Computed values

| Compound | Symmetry | Method | Remark | Result |
|---|---|---|---|---|
| BaHfSbP | P4/nmm | r2SCAN+rVV10 | - | total spin moment per formula unit 0.00 μB |
| orthorhombic Co3PdFe | Cmcm, no. 63 | DFT (PBEsol) | another spin order may be lower | magnetic moment per formula unit 7.88 μB |
| cubic MnFeNi6 | Fm-3m, no. 225 | DFT (PBEsol) | - | magnetic moment 9.74 μB per formula unit |
| orthorhombic SnClF | Aem2, no. 39 | r2SCAN meta-GGA | - | net magnetic moment 0.00 μB/formula unit |
| orthorhombic TbPd2Ge | Pnma, no. 62 | DFT (PBE) | 4f moments left out | total spin moment 0.00 μB per formula unit |
| monoclinic TaSbO5 | C2, no. 5 | HSE06 hybrid DFT | - | total spin moment 0.00 μB per formula unit |
| orthorhombic SiNI | Pca21, no. 29 | r2SCAN meta-GGA | - | total magnetic moment 0.00 μB per formula unit |
| orthorhombic Pb2IBr2Cl | Pmc21, no. 26 | r2SCAN+rVV10 | - | net moment 0.00 μB/formula unit |